DFT results

| Formula | Symmetry | Case | Method | Remark | Result | experiment |
|---|---|---|---|---|---|---|
| FePtO₄ | Cmmm, #65 | - | r2SCAN+U | - | shear modulus G 83.7 GPa; elastic modulus 220 GPa; Poisson's ratio ν 0.32; mass density 8.13 g/cm³; bulk modulus −V(∂P/∂V) 193 GPa; elastic anisotropy (universal index) 3.4 | - |
| KCl(100)/Cu₂O(111), fit 2 | - | - | r2SCAN+rVV10 | - | work of separation 0.638 J/m²; shortest distance across the interface 2.23 Å; interface dipole barrier -2.19 eV | - |
| copper indium diselenide | P3m1, #156 | - | r2SCAN+rVV10 | - | bulk elastic modulus 72 GPa | CuInSe2 (I-42d): bulk modulus 75 GPa |
| Cs₃IO₅ | Cmcm, #63 | F substituting for O, 8g site at (0.19, 0.75, 0.25) | DD-RSH-CAM | - | E(0/1+) - E_VBM 3.56 eV; E_CBM - E(0/1+) 3.01 eV; E(1-/0) - E_VBM 4.27 eV; E_CBM - E(1-/0) 2.30 eV | - |
| CaFeB | P4/nmm, #129 | neutral native Ca interstitial, vs. pure elements, 24 atoms/cell | LDA | doubtful: it includes the strain energy of another functional's geometry | E_f 1.99 eV | - |
| Na₂Mn(SO₄)₂ | C2/c, #15 | - | r2SCAN+U | - | Na-site Vzz 0.96 ×10²¹ V/m²; EFG asymmetry (Na) 0.90; Na quadrupolar coupling magnitude 2.41 MHz; position of the highest-frequency peak in the sodium NQR spectrum 1.36 MHz; Mn-site Vzz 3.95 ×10²¹ V/m²; EFG asymmetry (Mn) 0.01 | - |
| CaPb3Br8 | R-3m | - | r2SCAN+rVV10 | - | electron DOS mass mde 1.5 mₑ; CB effective density of states at room temperature 4.5e+19 per cm³; energy offset of the second conduction band from the first 0.50 eV; hole eff. mass 1.3 mₑ; hole DOS effective mass 3.3 mₑ; VB effective density of states at room temperature 1.5e+20 per cm³ | - |
| Li₄TaVO₆ | C2, #5 | - | HSE | - | calculated energy band gap 2.93 eV | - |